With r2SCAN, we obtain for Mg2Ag5In (Pbam) a colour parameter L* of 90, a color coordinate a* of -1, a CIE 1976 b* coordinate of 0.00 and a C* value in CIELAB color space of 1.
Calculations on PtSn₂NbTe₈ (P2/m, #10) with LDA yield an average DOS within approximately ±0.4 eV of the Fermi level of 0.598 states/eV per atom.
With r2SCAN, we obtain for RhNi₄Sc₅ (P4/mmm, #123) an enthalpy of formation of -0.6 eV/atom.
Calculations on Ca2TiO(PO4)2 (Cc) with r2SCAN yield an elastic tensor component C46 of 7.1 GPa.